Computed values

Calculations on YMgInCl6 in P-31c with r²SCAN+rVV10 yield a formation energy from the elements of -2.15 eV per atom. With HSE06+BSE, we obtain for Rb2TeCl4Br2 in I4/mmm a binding energy of the first direct exciton of 0.803 eV and an EX (lowest bright state) of 2.497 eV. Calculations on K3FeO2 in P4_12_12 with HSE yield a theoretical electronic band gap of 2.63 eV. With r²SCAN+rVV10, we obtain for amorphous (Ta2O5)0.94(Ga2O3)0.06 (remark: a learned potential made the glass; this method failed its lab check; its conductivities tend to be low) a thermal conductivity at 600 K from Allen-Feldman theory of 0.766 W/mK. With the study of a defect (r²SCAN, against HSE06's band edges), we obtain for interstitial hydrogen in BaHfV2O8 in C2/m a defect formation energy E_f (EF at midgap, most favorable chemical potentials) of -0.14 eV. With r²SCAN+U, we obtain for Y4NiMn3O12 in P-1 an average partial charge on yttrium by Bader partitioning of 2.24 e, an average partial charge on nickel by Bader partitioning of 1.32 e, an average partial charge on manganese by Bader partitioning of 1.86 e and an average partial charge on oxygen by Bader partitioning of -1.32 e. Calculations on LiFeF4 in Cmmm (-0.8% [100] uniaxial strain) with r²SCAN yield a Γ-point frequency of the computational cell's topmost phonon branch of 554.9 cm⁻¹, a maximum spin magnetic moment on a single atom of 4.111 μ_B, an energy relative to the unstrained structure of 0.383 meV atom⁻¹ and a σ_uniaxial (tensile > 0) of -1.450 GPa. Calculations on Si on Al's site in AgAlTe2 in I-42d with HSE (remark: further charges may be stable) yield a (+1/−1) defect level above the top of the valence band of 1.43 eV and a (+1/−1) defect level below the bottom of the conduction band of 0.69 eV. Calculations on interstitial hydrogen in BaSm2PtO5 in P4/mbm with HSE (remark: further charges may be stable; 4f levels left out) yield a (+1/−1) defect level above the top of the valence band of 2.84 eV and a (+1/−1) defect level below the bottom of the conduction band of 1.05 eV. Calculations on γ-Cu3Sn in Fm-3m (4 GPa) with DFT-LDA yield a density of states within about 0.2 eV of the Fermi energy of 0.208 states/eV per atom and an average electron speed at the Fermi level of 12.52 10⁵ m/s. Calculations on La2Rh4In3 in Cmce with r²SCAN yield a nearest-neighbour Rh–In distance of 2.69 Å and a nearest-neighbour La–Rh distance of 2.79 Å. With r²SCAN shifted to the HSE06 gap, we obtain for RaRuF6 in R-3m a refractive index extrapolated to infinite wavelength of 1.65, an ion-clamped dielectric constant of 2.72, an index of refraction at 589 nm of 1.68, a long-wavelength refractive-index anisotropy of 0.026, a birefringence (λ = 589 nm) of 0.032 and a photon energy at which the direct absorption coefficient reaches 1 μm⁻¹ of 2.50 eV. With r²SCAN, we obtain for Mg2OS in Pmmn a hole mass along the a-axis of 0.28 m₀ and a mh* along b of 6.0 m₀. With r²SCAN, we obtain for T2-MgAl2C2 a theoretical density of 2.98 g cm⁻³, a signed distance to the hull of all other phases (positive above) of -35 meV atom⁻¹ and a cohesive energy (E_coh) of 5.01 eV per atom. With HSE, we obtain for ZnBeTe2 in Cm an ion-clamped dielectric constant of 7.00, a refr. index of 2.65, a Δn of 0.040, a sub-bandgap reflectance of 0.204 and an electronic polarizability αe of 16.0 Å³ per formula unit. Calculations on Ag2Se2O7 in P-1 with r²SCAN yield an elastic constant C11 of 67.9 GPa, an elastic constant C12 of 33.4 GPa, an elastic constant C13 of 30.3 GPa, an elastic constant C22 of 53.7 GPa, an elastic constant C23 of 28.0 GPa and an elastic constant C33 of 58.0 GPa. With r²SCAN, we obtain for the 119Sn Mössbauer parameters of La2Zn2Sn in Cmmm a chemical isomer shift of tin relative to SnO2 or CaSnO3 of 1.79 mm/s, a quadrupole splitting ΔEQ of Sn of -0.48 mm/s, a Vzz at the Sn nucleus of 5.73 ×10²¹ V/m² and a quadrupole asymmetry parameter for tin of 0.10. With r²SCAN, we obtain for wurtz-kesterite Cu2ZnSiS4 (+1.2% (100) biaxial strain) a lowest zone-centre optic mode frequency (negative when imaginary) of 70.15 cm⁻¹, an orientationally averaged electronic relative permittivity εr,∞ of 6.728 and a n∞ (orientational average) of 2.594. With GGA-PBEsol, we obtain for CsAgRuBr5Cl in P1 (remark: doubtful: the gap is so narrow that the bands may be crossed or inverted) a theoretical electronic band gap of 0.02 eV. Calculations on InNpSnCl6 in P-31c with r²SCAN+rVV10 yield a theoretical electronic band gap of 1.85 eV. With r²SCAN+rVV10, we obtain for Pt2SnSe6 in C2/m (T/K = 300) a cutoff frequency for 50% of the phonon heat transport in 100 nm grains of 70 cm⁻¹ and a cutoff frequency for 90% of the phonon heat transport in 100 nm grains of 121 cm⁻¹. Calculations on ZnIn4 in I4/mmm with r²SCAN yield a Vzz at the Zn nucleus of -0.68 ×10²¹ V/m², a quadrupole asymmetry parameter for zinc of 0.00, a magnitude of the Zn quadrupole coupling constant of 2.00 MHz and a frequency of the uppermost Zn NQR line of 0.599 MHz. Calculations on Ba2Au2Bi in Immm with r²SCAN+rVV10 yield a bulk modulus B of 45 GPa. With r²SCAN, we obtain for Sc2TiO5 in Cmc2_1 a theoretical density of 3.62 g cm⁻³ and a cohesive energy (E_coh) of 7.03 eV per atom. With GGA-PBEsol, we obtain for LiGaSe2 in I-42d a lowest zone-centre optic mode frequency (negative when imaginary) of 66.54 cm⁻¹, an orientationally averaged electronic relative permittivity εr,∞ of 5.999, a n∞ (orientational average) of 2.449 and a double refraction (ne − no) of 0.097. With r²SCAN+rVV10, we obtain for amorphous As20Te60Se7S13 (remark: a learned potential made the glass) a density (d) of 5.113 g cm⁻³, an E-modulus of 18.022 GPa, an average atomic coordination of 2.340, an average bond length d_avg of 2.635 Å and a formation energy E_f of 0.076 eV per atom. Calculations on CuHg2InS4 in Cm (-1.2% biaxial strain in the (100) plane) with HSE yield a theoretical electronic band gap of 0.67 eV. With r²SCAN+rVV10, we obtain for Rb4Tb3NpS8 in R-3m (remark: 4f levels left out) a ΔE_hull of 1 meV atom⁻¹, a theoretical density of 4.95 g cm⁻³, a net magnetic moment excluding 4f moments of 4 μB per formula unit and an energy of formation including the spin-orbit interaction of -2.091 eV per atom. Calculations on C17H16N2O3 in P-1 with r²SCAN+rVV10 yield an electron DOS mass mde of 10 m₀, a Nc at 300 K of 8.5e+20 per cm³, a splitting between the lowest and second-lowest conduction bands of 0.05 eV, a hole mass of 8.3 m₀, a density of states effective mass of holes of 7.4 m₀ and an effective density of states for holes at T = 300 K of 5.1e+20 per cm³. With r²SCAN+rVV10, we obtain for EuHgSnS4 in Ama2 an elastic constant C11 of 68.1 GPa, an elastic constant C12 of 22.5 GPa, an elastic constant C13 of 30.3 GPa, an elastic constant C22 of 57.7 GPa, an elastic constant C23 of 29.1 GPa and an elastic constant C33 of 110 GPa. With r²SCAN+rVV10, we obtain for Fr5AgO2Te in P4/mmm a Vzz at the Te nucleus of 0.37 ×10²¹ V/m² and a quadrupole asymmetry parameter for tellurium of 0.00. Calculations on vacancy-mediated fluorine self-diffusion in fluorite-type CaF2 (singly positive) with RPA+ on r²SCAN's orbitals yield a migration barrier for a nearest-neighbor hop of 2.72 Å of 0.30 eV.